* C$_2$F$_4$ (space group No. 14), boron-on-carbon substitution: r²SCAN+rVV10, against HSE06's band edges classical energy barrier to non-radiative capture at the defect 5.20 eV, acceptor PL peak energy 3.73 eV